## t-ZrO2 (100) grown on CdCN2 (01-12)
r2SCAN+rVV10 with HSE06 band edges results
valence band offset ΔEv (positive if lower in the substrate): -1.57 eV
conduction band offset ΔEc (positive if lower in the substrate): 0.528 eV

## LaP (100) grown on NdN (100)
r2SCAN+rVV10 with HSE06 band edges results
remark: 4f levels left out
valence band offset ΔEv (positive if lower in the substrate): 0.55 eV
conduction band offset ΔEc (positive if lower in the substrate): 0.13 eV

## SrTe (100) grown on TiO2 (112) [I41/amd]
r2SCAN+rVV10 with HSE06 band edges results
valence band offset ΔEv (positive if lower in the substrate): 3.07 eV
conduction band offset ΔEc (positive if lower in the substrate): 1.68 eV

## Ge (110) grown on AlGaAs2 (100) [zincblende (110)], fit 3
r2SCAN+rVV10 with dielectric-dependent hybrid r2SCAN band edges results
remark: this method missed its lab check
valence band offset ΔEv (positive if lower in the substrate): 0.98 eV
conduction band offset ΔEc (positive if lower in the substrate): -0.26 eV

## AgInS2 (101) grown on ZnSiAs2 (101), fit 2
r2SCAN+rVV10 results
remark: this method missed its lab check
valence band offset ΔEv (positive if lower in the substrate): -0.16 eV
conduction band offset ΔEc (positive if lower in the substrate): -0.69 eV

## Nb2O5 (001) grown on CdAs2O6 (10-11)
r2SCAN+rVV10 with HSE06 band edges results
valence band offset ΔEv (positive if lower in the substrate): 0.34 eV
conduction band offset ΔEc (positive if lower in the substrate): 0.23 eV

## BaSrTi2O6 (110) [perovskite (100)] grown on BaMg2Sb2 (0001)
r2SCAN+rVV10 with HSE06 band edges results
valence band offset ΔEv (positive if lower in the substrate): -3.30 eV
conduction band offset ΔEc (positive if lower in the substrate): -1.16 eV

## hexagonal MoTe2 (0001) grown on CaZn2As2 (0001)
r2SCAN+rVV10 with HSE06 band edges results
valence band offset ΔEv (positive if lower in the substrate): -0.894 eV
conduction band offset ΔEc (positive if lower in the substrate): -0.899 eV